Simulation summary

| Formula | Space group | experimental value | Method | Remark | Result |
|---|---|---|---|---|---|
| MgZr3Ti2 | P4/mmm, No. 123 | - | r2SCAN | - | E above hull 48 meV/atom; cohesive energy of the solid 4.65 eV per atom; density of states at the Fermi level 1.01 per eV per atom; bare linear specific-heat coefficient γ_b 14.28 mJ/(mol K²); calculated density 5.12 g cm⁻³ |
| HfTaTi2O8 | C2/m, No. 12 | - | PBEsol+DMFT | - | electronic specific heat coefficient 35.75 mJ/(mol K²) |
| MoAg | Pmma, No. 51 | - | PBEsol+DMFT | - | electronic specific heat coefficient 5.112 mJ/(mol K²) |
| Ca2LaNbO6 | Pc, No. 7 | - | r2SCAN | - | vib. entropy (50 K) 16 J/(mol K); vib. entropy (100 K) 57 J/(mol K); vib. entropy (200 K) 145 J/(mol K); vib. entropy (298 K) 219 J/(mol K); vib. entropy (600 K) 373 J/(mol K); vib. entropy (1000 K) 496 J/(mol K) |
| Ba3Pd2Ga9 | Immm, No. 71 | - | r2SCAN | - | E above hull 74 meV/atom; cohesive energy of the solid 3.37 eV per atom; density of states at the Fermi level 0.38 per eV per atom; bare linear specific-heat coefficient γ_b 12.5 mJ/(mol K²); calculated density 6.49 g cm⁻³ |
| Sr6Bi2PS | P2_1/c, No. 14 | - | r²SCAN+rVV10 | - | E above hull 86 meV/atom; cohesive energy of the solid 3.68 eV per atom; density of states at the Fermi level 0.30 per eV per atom; bare linear specific-heat coefficient γ_b 7.1 mJ/(mol K²); calculated density 4.65 g cm⁻³; SOC-corrected formation energy -1.333 eV per atom |
| Ni3PtGa4 | R3 | - | r2SCAN | - | E above hull 16 meV/atom; cohesive energy of the solid 4.34 eV per atom; density of states at the Fermi level 0.29 per eV per atom; bare linear specific-heat coefficient γ_b 5.52 mJ/(mol K²); calculated density 10.38 g cm⁻³; SOC-corrected formation energy -0.456 eV per atom |
| Ba2SrAl2As4 | C2/m, No. 12 | - | r²SCAN+rVV10 | - | Cv (T = 50 K) 82.8 J/(mol K); Cv (T = 100 K) 152.1 J/(mol K); Cv (T = 200 K) 198.9 J/(mol K); Cv (T = 298 K) 211.5 J/(mol K); Cv (T = 600 K) 221.4 J/(mol K); Cv (T = 1000 K) 223.2 J/(mol K) |
| MnGa2MoO6 | C2/c, No. 15 | - | r²SCAN+U | - | Cv (T = 50 K) 24 J/(mol K); Cv (T = 100 K) 76 J/(mol K); Cv (T = 200 K) 149 J/(mol K); Cv (T = 298 K) 189 J/(mol K); Cv (T = 600 K) 231 J/(mol K); Cv (T = 1000 K) 242 J/(mol K) |
| Ti2WMoSe8 | Cm | - | PBEsol+DMFT | - | electronic specific heat coefficient 18.16 mJ/(mol K²) |
| RhPd7Cu4 | P-1, No. 2 | - | r2SCAN | - | E above hull 55 meV/atom; cohesive energy of the solid 4.17 eV per atom; density of states at the Fermi level 0.92 per eV per atom; bare linear specific-heat coefficient γ_b 26.2 mJ/(mol K²); calculated density 11.04 g cm⁻³ |
| Pd2Pt9Cu | P4/mmm, No. 123 | - | r2SCAN | - | E above hull 4 meV/atom; cohesive energy of the solid 5.33 eV per atom; density of states at the Fermi level 1.43 per eV per atom; bare linear specific-heat coefficient γ_b 40.3 mJ/(mol K²); calculated density 18.86 g cm⁻³; SOC-corrected formation energy -0.064 eV per atom |
| titanium nitride (TiN) | - | linear thermal expansion coefficient 9.3 10⁻⁶/K (cubic), heat capacity 37.07 J/(mol K) (rock-salt, 298 K), standard entropy 7.24 cal/(mol K) (S(298.15 K) - S(0 K)) | PET-OMAD-S (machine-learned potential) | - | average linear CTE at 300 K 5.603 10⁻⁶/K; Grüneisen parameter at 300 K 1.455; heat capacity C_p at 300 K 36.78 J/(mol K); absolute entropy at 298.15 K 30.30 J/(mol K) |
| ZrTa2Ge3 | P2_1/c, No. 14 | - | PET-MAD, harmonic, on a structure that the potential relaxed and DFT didn't | - | upper-to-lower edge frequency ratio of the lowest phonon band gap (machine-learning potential, 1 if no gap) 1.04; vibrational zero-point energy calculated with a machine learning force field 29.9 meV/atom; vibrational entropy at 298 K by a learned potential 204.0 J/(mol K) |
| amorphous Fe67B21Co12 | - | - | r2SCAN | a learned potential made the glass | phonon contribution to the entropy at 300 K 2.96 k_B per atom; ZPE 49.2 meV/atom |
| NbFeAl | P-62m, No. 189 | - | r2SCAN | - | E above hull 124 meV/atom; cohesive energy of the solid 5.08 eV per atom; density of states at the Fermi level 0.34 per eV per atom; bare linear specific-heat coefficient γ_b 2.37 mJ/(mol K²); calculated density 6.65 g cm⁻³ |
| ScHfZnIn | P4mm, No. 99 | - | r2SCAN | - | E above hull 65 meV/atom; cohesive energy of the solid 3.90 eV per atom; density of states at the Fermi level 0.46 per eV per atom; bare linear specific-heat coefficient γ_b 4.36 mJ/(mol K²); calculated density 8.44 g cm⁻³; SOC-corrected formation energy -0.338 eV per atom |
| SrZn4Ga3 | P4/mmm | - | r2SCAN | - | E above hull 68 meV/atom; cohesive energy of the solid 2.28 eV per atom; density of states at the Fermi level 0.30 per eV per atom; bare linear specific-heat coefficient γ_b 5.76 mJ/(mol K²); calculated density 6.11 g cm⁻³ |
| Ta3MoAl2C2 | P3m1, No. 156 | - | PBEsol+DMFT | - | electronic specific heat coefficient 5.992 mJ/(mol K²) |
| K2Pu2O7 | C2/c, No. 15 | - | r2SCAN | - | vib. entropy (50 K) 32 J/(mol K); vib. entropy (100 K) 95 J/(mol K); vib. entropy (200 K) 206 J/(mol K); vib. entropy (298 K) 290 J/(mol K); vib. entropy (600 K) 464 J/(mol K); vib. entropy (1000 K) 600 J/(mol K) |
| YPt5As | P4/mmm | - | r2SCAN | - | E above hull 0.0 meV/atom; cohesive energy of the solid 5.83 eV per atom; density of states at the Fermi level 0.25 per eV per atom; bare linear specific-heat coefficient γ_b 4.13 mJ/(mol K²); calculated density 15.89 g cm⁻³; SOC-corrected formation energy -0.722 eV per atom |
| SrAlGe3 | I4mm | - | r2SCAN | - | E above hull 133 meV/atom; cohesive energy of the solid 3.69 eV per atom; density of states at the Fermi level 0.28 per eV per atom; bare linear specific-heat coefficient γ_b 3.25 mJ/(mol K²); calculated density 4.99 g cm⁻³ |
| iron trialuminide (FeAl3) | P4_2/mnm, No. 136 | - | r2SCAN | - | Cv (T = 50 K) 9.2 J/(mol K); Cv (T = 100 K) 35.6 J/(mol K); Cv (T = 200 K) 71.2 J/(mol K); Cv (T = 298 K) 84.8 J/(mol K); Cv (T = 600 K) 95.6 J/(mol K); Cv (T = 1000 K) 98.4 J/(mol K) |
| La2V5Sb3 | Amm2, No. 38 | - | PET-OMat, harmonic, at constant volume, on a structure that the potential relaxed and DFT didn't | - | MLIP harmonic C_V(298 K) 236 J/(mol K) |